Calculated properties

When LiNbO3-type InFeO3 is calculated with DFT (PBEsol) (remark: not the ground state; doubtful), the unit cell volume (hexagonal axes) is 320.1 Å³, the number of atoms in the cell is 30 and the volume per atom is 10.67 Å³.

We ran r2SCAN meta-GGA on ScMnNi4 (F-43m) and found that its unit cell volume (Z = 4) is 305.4 Å³.

When CuMn2O4 (I41/amd) is calculated with r2SCAN meta-GGA, the unit cell volume is 286.7 Å³ and the number of atoms in the cell is 28.

When BP (P63mc) is calculated with HSE06 hybrid DFT, the volume of the unit cell (20 atoms) is 231.4 Å³ and the volume per atom is 11.57 Å³.

We ran SCAN on cubic double perovskite Ba2MgWO6 and found that its cell volume is 530.8 Å³ and its number of formula units Z is 4.

We ran r2SCAN+rVV10 on SrGeSO6 (P312) and found that its unit cell volume (9 atoms) is 104.7 Å³.

We ran HSE06 hybrid DFT on Ag2MgCl2Br2 (Cmmm) and found that its unit cell volume is 355.9 Å³ and its number of formula units Z is 2.

When Ca2PtAu (Fm-3m) is calculated with r2SCAN meta-GGA, the unit cell volume is 353.9 Å³ and the number of atoms in the cell is 16.

We ran HSE06 hybrid DFT on SrCa3S4 (P4/mmm) and found that its unit cell volume is 194.8 Å³ and its number of formula units Z is 1.

When VRu5ZrN7 (R3m) is calculated with DFT (PBEsol), the volume of the conventional unit cell (hexagonal axes, 42 atoms) is 410.1 Å³.

When Tl2TiF6 (P-3m1) is calculated with DFT (PBE), the unit cell volume (Z = 1) is 157.3 Å³.

We ran DFT (PBE) on CuPt3Al12 (Im-3m) and found that its cell volume is 485.8 Å³ and its number of atoms in the cell is 32.